| Compound | Symmetry | Functional | Result |
|---|---|---|---|
| Eu2Pd3 | Immm | BEEF-vdW | unit cell volume (Z = 2) 233.2 Å³ |
| Ge3Sn | P3m1 | DFT-PBEsol | cell volume V 102.7 Å³; number of formula units Z 1 |
| Ti6Cd2Cu | Fmmm | DFT-r2SCAN | conventional cell volume (36 atoms) 617.6 Å³ |
| CoNiGa2 | P4/mmm | DFT-r2SCAN | volume of the unit cell (4 atoms) 47.32 Å³ |
| AlB7P8 | Fmm2 | PBE+D3(BJ) | volume of the unit cell (64 atoms) 1030 Å³ |
| Al2SbAs | P-4m2 | DFT-PBEsol | cell volume V 106.7 Å³; number of formula units Z 1 |
| layered hexagonal ScN | - | DFT-PBEsol | volume of the unit cell (4 atoms) 52.56 Å³; volume per atom 13.14 Å³ |
| LiCoS2 | I-42d | DFT-r2SCAN | volume of the conventional unit cell (16 atoms) 298.7 Å³ |